| crystal | symmetry | system | theory | result | experimental value |
|---|---|---|---|---|---|
| ScAgSn | P6̄m2 | (112̄0) slab, 9.3 Å film | r²SCAN | surface energy 1.12 J m-2 | - |
| AlGaAs (Al content 87.5%)/InAlP (In content 43.75%) heterojunction, strained to GaAs (001) | - | - | HSE06+SOC | valence-band offset (Al₀.₈₇₅Ga₀.₁₂₅As minus In₀.₄₃₇₅Al₀.₅₆₂₅P) 0.336 eV; calculated bandgap of Al₀.₈₇₅Ga₀.₁₂₅As 1.965 eV; calculated bandgap of In₀.₄₃₇₅Al₀.₅₆₂₅P 2.177 eV | - |
| C₁₇H₉Cl₂NO₃Pb | P1̄ | (100) slab, outermost layer H, subsurface Cl | r2SCAN+rVV10 | displacement of surface hydrogen atoms away from the middle of the slab -0.33 Å | - |
| Sc₃Cu₄Ge₂Si₂ | Immm | - | r²SCAN | number of electrons in occupied 3d states per Sc atom 1.9; DOS-weighted average of E − E_F over occupied Sc 3d states -2.24 eV; number of electrons in occupied 3d states per Cu atom 9.7; DOS-weighted average of E − E_F over occupied Cu 3d states -3.69 eV; number of electrons in occupied 4s states per Ge atom 1.5; DOS-weighted average of E − E_F over occupied Ge 4s states -9.32 eV | - |
| La₂Si₂O₇ | C2/m | N_O, site 2c at 0 0 0.5, in the growth that favours it most | r2SCAN with HSE06 band edges | formation energy in the 0 charge state with the Fermi level at the valence band maximum 2.19 eV; formation energy in the -1 charge state with the Fermi level at the valence band maximum 4.57 eV | - |
| vacancy-ordered double perovskite Rb2ZrCl6 | Fm-3m | (111) surface, 17.5 Å film | sX-LDA | calculated minimum direct energy gap 4.671 eV | - |
| HgAl2Se4 | Fd-3m | - | r²SCAN | average phonon frequency of the Hg atoms 67 1/cm; average phonon frequency of the Al atoms 249 1/cm; average phonon frequency of the Se atoms 155 1/cm | - |
| Sr₃Bi₂O | Cmcm | (150) slab, outermost layer O, subsurface Bi | r2SCAN+rVV10 | work function 3.38 eV | - |
| Ba3AlN3 | C2/m | - | HSE | calculated minimum vertical gap between the valence and conduction bands 2.00 eV; calculated band gap in the presence of spin-orbit coupling 1.78 eV; mass density 5.91 g/cm3; formation energy with respect to competing phases 99 meV per atom | - |
| Ag₂NiVS₄ | P4̄2m | - | r²SCAN | magnetic moment 0.00 μB/atom | - |
| Fe3Ir3Si2 | R3m | - | r²SCAN | Bader volume averaged over Fe sites 9.7 Å^3; Bader volume averaged over Ir sites 17.6 Å^3; Bader volume averaged over Si sites 10.1 Å^3 | - |
| tetragonal LiYbF₄ | - | at 300 K | r²SCAN | frequency ω at which the normalized cumulative κ_L of 100 nm grains reaches 50% 61 1/cm; frequency ω at which the normalized cumulative κ_L of 100 nm grains reaches 90% 289 1/cm | - |
| Mg₃In₂Sn₄ | C2/m | - | r²SCAN | interband part of Im ε(ω) at a photon energy of 0.5 eV 165; interband part of Im ε(ω) at a photon energy of 0.75 eV 127; interband part of Im ε(ω) at a photon energy of 1 eV 89; interband part of Im ε(ω) at a photon energy of 1.25 eV 59; interband part of Im ε(ω) at a photon energy of 1.5 eV 46; interband part of Im ε(ω) at a photon energy of 2 eV 26 | - |
| C₂₂H₂₆Br₂N₂O₂ | P1̄ | - | r2SCAN+rVV10 | E_form -0.13 eV per atom | - |
| Ba₃Al₂Bi₄ | C2/c | - | r2SCAN+rVV10 | m_h* along c 0.12 m_0; m_h* (∥ a) 0.71 m_0; hole eff. mass (b direction) 0.82 m_0 | - |
| hexagonal BN(0001) on tetragonal PbTiO₃(100) | - | - | r2SCAN+rVV10 | W_sep 0.47 J m-2; shortest film–substrate distance 2.79 Å; interface dipole barrier -0.42 eV | - |
| AlN | R3m | at 7.5 GPa | r²SCAN | wavenumber of the lowest-lying optical phonon at the Brillouin zone centre (negative if imaginary) 144.8 1/cm; isotropic average of the lattice thermal conductivity tensor at 300 K 273.8 W/m·K; lattice contribution to the thermal conductivity normal to the c axis at 300 K 301.0 W/m·K; lattice thermal conductivity (κ_xx + κ_yy + κ_zz)/3 at 300 K with one isotope per element 274.2 W/m·K | AlN (wurtzite, P63mc) at ambient pressure: thermal conductivity = 180 W/(m K) (ceramic), thermal conductivity = 2.85 W/(cm K), or 285 W/(m K) (300 K, highest measured value) |
| half-Heusler HfRhAs | - | - | r²SCAN | effective longitudinal optical phonon frequency 29 meV | - |
| monoclinic ZrO₂(111̄) on monoclinic LuTaO₄(111̄), coincidence cell 2 | - | - | r2SCAN+rVV10 | W_sep 2.04 J m-2; shortest film–substrate distance 2.04 Å; interface dipole barrier -0.764 eV | - |
| ordered AgCdGaTe₀.₅Se₂.₅ | P1 | - | HSE | V/N 27.4 Å^3/atom | - |
| C₁₀H₂₀O₃S₂ | P1̄ | - | r2SCAN+rVV10 | effective mass of holes in a direction inclined at 28° to [101̄] 2.5 m_0; effective mass of holes in a direction inclined at 10° to [101] 3.5 m_0; m_h* (4° from b*) 48 m_0 | - |
| AsTe | C2/c | at 3 GPa | rMS-RPBEl | density of states N(E) averaged over approximately E_F ± 0.4 eV 0.262 states/eV per atom | - |
| Sr2Pt3GaSi4 | P-4m2 | neutral Ga-on-Si antisite (site 3 of 3), 30-atom cell | GGA-PBEsol | density of states N(E) averaged over approximately E_F ± 0.4 eV 0.371 states/eV per atom | - |
| Mg2Pd2In3 | C2/m | - | GGA-PBEsol | density of states N(E) averaged over approximately E_F ± 0.2 eV 0.277 states/eV per atom | - |